{"formula": "SnTaSe2", "sg": "P-6m2", "xc": "r2SCAN+rVV10, from the optical spectrum", "free-carrier plasma energy [eV]": 4.10}